Task: estimate the r²SCAN result for rhombohedral manganese chromium iron oxide (Mn2CrFe3O8) [#166] (remark: another spin order may be lower).
Answer: magnetic moment 7.99 μB per formula unit

Task: estimate the HSE06 result for cubic intermetallic NbCo4Pt [#216].
Answer: magnetic moment 7.09 μB per formula unit

Q: What does r²SCAN give for Sr2CdGe [Fm-3m]?
A: The magnetic moment is 0.00 μB per formula unit.

Q: What does PBE+U give for monoclinic BaCrNO5 [#8] (remark: another spin order may be lower)?
A: The magnetic moment is 3.00 μB per formula unit.

Task: estimate the HSE06 result for tetragonal ZnAl2SiN4 [#121].
Answer: magnetic moment 0.00 μB per formula unit

Task: estimate the r2SCANh result for orthorhombic beryllium titanium nitride (BeTiN2) [#33].
Answer: magnetic moment 0.00 μB per formula unit

Task: estimate the r²SCAN result for SrCa14Y [Amm2].
Answer: magnetic moment 0.00 μB per formula unit

Q: What does HSE12s give for tetragonal intermetallic Zr4CoAg [#123] (remark: other calculations of this phase find no net moment)?
A: The magnetic moment is 1.33 μB per formula unit.